With r2SCAN, we obtain for orthorhombic KV3O7 in Pmmn a density of 3.16 g/cm³, an energy above competing phases of 33 meV/atom and a cohesive energy of 5.73 eV/atom. Calculations on rhombohedral La3Rh7Ge2 in R-3m with r2SCAN yield an electrons per atom (filled shells, La 5d) of 2.1, a band centre from the Fermi level (filled shells, La 5d) of -2.54 eV, an electrons per atom (filled shells, La 4f) of 0.2, a band centre from the Fermi level (filled shells, La 4f) of -1.84 eV, an electrons per atom (filled shells, Rh 4d) of 8.3 and a band centre from the Fermi level (filled shells, Rh 4d) of -2.47 eV. With r2SCAN with HSE06 band edges, we obtain for an yttrium monovacancy (V_Y) in monoclinic YP5O14 in C2/c (Wyckoff position 4e at (0, 0.47, 0.25)) a transition level above valence band (+2/+1) of 0.94 eV, a transition level below conduction band (+2/+1) of 6.55 eV, a transition level above valence band (+1/0) of 1.33 eV, a transition level below conduction band (+1/0) of 6.16 eV, a transition level above valence band (-2/-3) of 4.26 eV and a transition level below conduction band (-2/-3) of 3.24 eV. With r2SCAN, we obtain for monoclinic VCr3Mn2 in Cm (remark: metallic, and in good metals electrons carry most of the heat) a bulk over shear modulus of 1.09, a longitudinal sound speed of 5.35 km/s, a transverse sound speed of 3.43 km/s, a mean sound speed of 3.77 km/s, a Debye temperature of 472 K and a minimum lattice thermal conductivity of 1.2 W/(m K). With r2SCAN+rVV10, we obtain for I4/mmm BaO2(001) on Pnma CaZrO3(100) a work of separation of 0.876 J/m², a shortest distance across of 2.22 Å and an interface dipole of -1.86 eV. Calculations on orthorhombic PrFeO3 with r2SCAN+U yield an electrons per atom (filled shells, Pr 5d) of 1.2, a band centre from the valence band top (filled shells, Pr 5d) of -2.98 eV, an electrons per atom (filled shells, Fe 3d) of 5.7, a band centre from the valence band top (filled shells, Fe 3d) of -5.46 eV, an electrons per atom (filled shells, O 2p) of 5.0 and a band centre from the valence band top (filled shells, O 2p) of -2.46 eV. Calculations on Fe5Ga3Ge2 in Cmcm with r2SCAN yield a nearest neighbours (Fe–Ga) of 2.43 Å and a nearest neighbours (Fe–Ge) of 2.47 Å. Calculations on orthorhombic CdBeTe2 in Pmc21 (T/K = 600) with r2SCAN+rVV10 yield a lattice thermal conductivity of 3.0 W/(m K), an isotopically pure lattice thermal conductivity of 3.1 W/(m K), a lattice thermal conductivity in 100 nm grains of 1.9 W/(m K), a lattice thermal diffusivity of 2.1 mm²/s, an isochoric heat capacity of 1.45 MJ/(m³ K) and a heat capacity weighted anharmonic linewidth percent of frequency of 2.4.